DFT results

ZrIr<sub>7</sub> intermetallic (space group Fm-3m, No. 225), -1% uniaxial strain parallel to [110] by rMS-RPBEl => DOS near E<sub>F</sub> (about ±0.2 eV) 0.725 states/eV per atom
CsHg4Bi3 (space group P4/mmm) by TASK (remark: doubtful) => DOS near E<sub>F</sub> (about ±0.2 eV) 0.381 states/eV per atom
hcp In (space group P6<sub>3</sub>/mmc, No. 194) by HSE06 => DOS near E<sub>F</sub> (about ±0.2 eV) 0.383 states/eV per atom, average v<sub>F</sub> 15.83 10⁵ m/s
AlNb<sub>2</sub>Mo intermetallic (space group Immm, No. 71) by r²SCAN+rVV10 => DOS near E<sub>F</sub> (about ±0.2 eV) 0.769 states/eV per atom, average v<sub>F</sub> 3.202 10⁵ m/s
PbZrPI (space group R3m, No. 160) by LDA => DOS near E<sub>F</sub> (about ±0.2 eV) 0.661 states/eV per atom, average v<sub>F</sub> 2.288 10⁵ m/s
ZrPt6Cu (space group P4/mmm), at 16 GPa by r²SCAN+rVV10 => DOS near E<sub>F</sub> (about ±0.2 eV) 0.763 states/eV per atom
Hf<sub>2</sub>IrAl<sub>3</sub> intermetallic (space group R-3m, No. 166) by LDA => DOS near E<sub>F</sub> (about ±0.2 eV) 0.621 states/eV per atom
PdNiInBi intermetallic (space group P4mm, No. 99) by HSE06 => DOS near E<sub>F</sub> (about ±0.2 eV) 0.331 states/eV per atom, average v<sub>F</sub> 7.383 10⁵ m/s